Within DFT-r2SCAN, orthorhombic Ag5 As1 (space group Amm2) is found to have a bulk modulus of 98 GPa.
tetragonal Al1 Fe1 Pt2 (space group I4/mmm) was studied in DFT-r2SCAN, where its bulk modulus equals 213 GPa.
Within SevenNet-0 (machine-learned potential), orthorhombic O4 Pt1 Ru1 (space group Cmmm) is found to have a bulk modulus of 256 GPa.
rhombohedral La1 Pt2 Zn1 (space group R-3m) was studied in DFT-r2SCAN, where its bulk modulus equals 108 GPa.